DFT results

| compound | space group | case | measured | functional | result |
|---|---|---|---|---|---|
| KMnFeSe3 | C2221 | - | - | DFT (r2SCAN) | ρ 3.95 g/cc; E_compound − E_competing phases 32 meV per atom; cohesive energy 3.62 eV per atom |
| CaCO₃ | Pna2₁ | - | CaCO3 (R-3c): cohesive energy 2849.3 kJ/mol (298.15 K, enthalpy of atomisation at 298 K); CaCO3 (calcite, R-3c): density 2.71 g/cm³ (298 K) | DFT (r2SCAN) | ρ 2.76 g/cc; E_compound − E_competing phases 53 meV per atom; cohesive energy 6.02 eV per atom |
| PrYAl4 | F-43m | +1% biaxial strain in the (001) plane | - | DFT-PBE | ρ 4.401 g/cc; average nearest-neighbor distance 2.974 Å; shortest center-to-vertex distance in the Al coordination polyhedron 2.816 Å; longest Al bond length in the first coordination shell 2.847 Å; (001) out-of-plane strain -0.424 % |
| Cs₂CdBr₄ | Ama2 | - | - | r2SCAN+rVV10 | ρ 4.07 g/cc; E_compound − E_competing phases 43 meV per atom; cohesive energy 2.87 eV per atom |
| CuMn2F6 | P2 | - | - | r2SCAN+U | ρ 4.29 g/cc; E_compound − E_competing phases 29 meV per atom |
| ScOs₂Ge | Fm3̄m | - | - | DFT (r2SCAN) | ρ 13.87 g/cc; cohesive energy 6.20 eV per atom; DOS at the Fermi level 0.65 per eV per atom |
| LiMgNb₂B₆ | R3m | nonmagnetic calculation | - | DFT (r2SCAN) | ρ 4.47 g/cc; cohesive energy 5.87 eV per atom; DOS at the Fermi level 0.21 per eV per atom |
| Li₅Ni₁₃O₁₈ | C2/m | - | - | r2SCAN+U | ρ 5.71 g/cc; E_compound − E_competing phases 15 meV per atom; DOS at the Fermi level 0.04 per eV per atom |
| K₂LiLaBi₂ | P4̄m2 | - | - | r2SCAN+rVV10 | ρ 4.69 g/cc; E_compound − E_competing phases 49 meV per atom; cohesive energy 2.89 eV per atom |
| Na₄Co₃O₈ | P4₁32 | - | - | r2SCAN+U | ρ 4.12 g/cc; E_compound − E_competing phases 85 meV per atom |
| LiLaMgNiIn₂ | Cmcm | - | - | DFT-PBE | ρ 5.43 g/cc; E_compound − E_competing phases 85 meV per atom; cohesive energy 3.07 eV per atom; DOS at the Fermi level 0.69 per eV per atom |
| Li17Mn7SeO25 | Cm | - | - | r2SCAN+U | ρ 3.94 g/cc; E_compound − E_competing phases 35 meV per atom |
| Zr₄TiRu₆As₆ | Im3̄m | - | - | DFT-PBE | ρ 8.81 g/cc; cohesive energy 5.90 eV per atom; DOS at the Fermi level 1.19 per eV per atom |
| L10 MnIr | P4/mmm | - | - | DFT (r2SCAN) | ρ 15.14 g/cc; E_compound − E_competing phases -132 meV per atom; cohesive energy 5.65 eV per atom; DOS at the Fermi level 0.47 per eV per atom |
| TaReSb | F4̄3m | - | - | DFT-PBE | ρ 13.09 g/cc; E_compound − E_competing phases 475 meV per atom; cohesive energy 6.02 eV per atom; DOS at the Fermi level 1.28 per eV per atom |
| Cs₃Ca₂H₄F₃ | I4/mmm | - | - | r2SCAN+rVV10 | ρ 3.71 g/cc; E_compound − E_competing phases 19 meV per atom; cohesive energy 3.40 eV per atom |
| RhIrAl₂ | P4/mmm | - | - | DFT (r2SCAN) | ρ 10.90 g/cc; E_compound − E_competing phases -1 meV per atom; DOS at the Fermi level 0.26 per eV per atom |
| Li₆MnFe₈O₁₆ | P1 | - | - | DFT (r2SCAN) | ρ 3.70 g/cc; E_compound − E_competing phases 31 meV per atom; cohesive energy 4.95 eV per atom |
| LiAgPo | F4̄3m | - | - | r2SCAN+rVV10 | ρ 6.99 g/cc; E_compound − E_competing phases 69 meV per atom; cohesive energy 2.84 eV per atom |
| Cs₃ScF₆ | R3̄c | - | - | DFT (r2SCAN) | ρ 3.94 g/cc; E_compound − E_competing phases 9 meV per atom; cohesive energy 4.67 eV per atom |
| ThMnNi₄ | F4̄3m | - | - | DFT (r2SCAN) | ρ 10.15 g/cc; cohesive energy 4.96 eV per atom; DOS at the Fermi level 0.37 per eV per atom |
| La₂ZnTiO₆ | R3̄ | - | - | DFT (r2SCAN) | ρ 6.59 g/cc; E_compound − E_competing phases 10 meV per atom; cohesive energy 6.36 eV per atom |
| BaCaMn₄As₄ | P4/mmm | - | - | DFT (r2SCAN) | ρ 5.28 g/cc; E_compound − E_competing phases 49 meV per atom; cohesive energy 3.76 eV per atom |
| Gd₄C₂SeF₂ | R3̄m | - | - | DFT (r2SCAN) | ρ 7.95 g/cc; E_compound − E_competing phases 5 meV per atom; cohesive energy 5.97 eV per atom |
| NaLaS2 | I41/amd | - | - | DFT (r2SCAN) | ρ 3.67 g/cc; E_compound − E_competing phases -59 meV per atom; cohesive energy 4.86 eV per atom |
| La₃Cd₂Hg | P3̄m1 | - | - | DFT (r2SCAN) | ρ 7.754 g/cc; average nearest-neighbor distance 3.358 Å; unit cell dimension a 5.544 Å; c-axis lattice parameter 6.774 Å; mean Cd–neighbor distance (8 nearest neighbors) 3.402 Å; mean Hg–neighbor distance (8 nearest neighbors) 3.377 Å |
| Na2PdF4 | P21/c | - | - | DFT (r2SCAN) | ρ 3.97 g/cc; E_compound − E_competing phases -31 meV per atom; cohesive energy 3.73 eV per atom |
| Ba₂NbVO₆ | I4/mmm | - | - | r2SCAN+U | ρ 6.43 g/cc |
| Sr₂RhSbO₆ | P2₁/c | - | - | r2SCAN+rVV10 | ρ 6.60 g/cc; E_compound − E_competing phases 13 meV per atom; cohesive energy 5.17 eV per atom |
| TaIrSi | P6̄2m | - | - | DFT (r2SCAN) | ρ 15.07 g/cc; E_compound − E_competing phases 114 meV per atom; cohesive energy 7.35 eV per atom; DOS at the Fermi level 0.69 per eV per atom |
| VNiPt | Imm2 | - | - | DFT (r2SCAN) | ρ 13.15 g/cc; cohesive energy 5.45 eV per atom; DOS at the Fermi level 0.772 per eV per atom |
| Sr₂CuAlO₄ | Fmm2 | - | - | r2SCAN+rVV10 | ρ 4.61 g/cc; E_compound − E_competing phases 193 meV per atom; cohesive energy 5.45 eV per atom |